DFT results

cubic FeCu4In (space group #216)
functional: r2SCAN
remark: not the ground state
net magnetic moment: 3.34 μB per formula unit

trigonal Ta2NbGaB4 (space group #156)
functional: r2SCAN
net moment: 0.00 μB per formula unit

orthorhombic tetraindium tritelluride (In4Te3) (space group #58)
functional: r2SCAN
magnetic moment per formula unit: 0.00 μB

GaAlSi4As2 (space group P63mc)
functional: r2SCAN+rVV10
total spin moment: 0.00 μB/formula unit

NaBaAgSiO4 (space group P213)
functional: r2SCAN
net magnetic moment: 0.00 μB/formula unit

orthorhombic Zr3Cr2Ga6 (space group #59)
functional: PBE
total magnetic moment per formula unit: 0.00 μB

tetragonal AgBaTeF (space group #129)
functional: r2SCAN+rVV10
net magnetic moment per formula unit: 0.00 μB

rhombohedral In2Ta4O11 (space group #167)
functional: r2SCAN
total magnetic moment per formula unit: 0.00 μB

thortveitite (Sc2Si2O7) (space group C2/m)
functional: r2SCAN+rVV10
net magnetic moment: 0.00 μB/formula unit

tetragonal Ti2NbAs (space group #131)
functional: r2SCAN
magnetic moment per formula unit: 0.00 μB

K2TiO3 (space group Cmce)
functional: r2SCAN
total magnetic moment: 0.00 μB per formula unit

monoclinic Ga5Ge2 (space group #12)
functional: r2SCAN
total spin moment: 0.00 μB/formula unit

tetragonal Mn2HgS2Te (space group #119)
functional: r2SCAN
remark: not the ground state
net moment: 10.00 μB per formula unit

cubic TiFe2Rh (space group #216)
functional: PBEsol
total magnetic moment: 4.74 μB per formula unit

orthorhombic ZrCoAl3 (space group #62)
functional: r2SCAN
net moment: 0.00 μB/formula unit

triclinic AlMoSb11As11Te36 (space group #1)
functional: r2SCAN+rVV10
net magnetic moment: 0.00 μB per formula unit

monoclinic TiSe7 (space group #11)
functional: r2SCAN+D4
total spin moment: 0.00 μB per formula unit

tetragonal CuBe8Ge4Si3P16 (space group #82)
functional: r2SCAN
magnetic moment: 0.00 μB/formula unit

rhombohedral CuInF4 (space group #166)
functional: PBE
total spin moment per formula unit: 0.13 μB

Sm2O2Se (space group P-3m1)
functional: r2SCAN
remark: 4f moments left out
net magnetic moment: 0.00 μB/formula unit

TaNi4P2 (space group P42/mnm)
functional: r2SCAN
magnetic moment: 0.00 μB per formula unit

monoclinic TiSi2O6 (space group #5)
functional: r2SCAN+rVV10
net moment: 0.00 μB per formula unit

monoclinic Mg2Nb2VO8 (space group #15)
functional: r2SCAN+U
total spin moment per formula unit: 0.00 μB

orthorhombic Zr3NbN4 (space group #65)
functional: r2SCAN
total spin moment: 0.00 μB per formula unit

CuTaN2 (space group P63/mmc)
functional: r2SCAN+rVV10
magnetic moment: 0.00 μB/formula unit

tetragonal PdCoPt2 (space group #123)
functional: LDA
total magnetic moment per formula unit: 2.79 μB

tetragonal Rb2PdH4 (space group #136)
functional: HSE06
magnetic moment: 0.00 μB per formula unit

monoclinic K2Pa2UTe6 (space group #12)
functional: r2SCAN+rVV10
magnetic moment per formula unit: 6.00 μB

orthorhombic Fe3CoSb8O16 (space group #21)
functional: PBE+U
remark: another spin order may be lower
magnetic moment: 1.01 μB per formula unit

tetragonal Fe4Pd4Pt5 (space group #87)
functional: BEEF-vdW
remark: another spin order may be lower
total spin moment per formula unit: 15.41 μB

monoclinic strontium ferrate(IV) (SrFeO3) (space group #12)
functional: r2SCAN+U
total spin moment: 0.00 μB per formula unit

orthorhombic NaLi3Cl4 (space group #65)
functional: HSEsol
magnetic moment: 0.00 μB/formula unit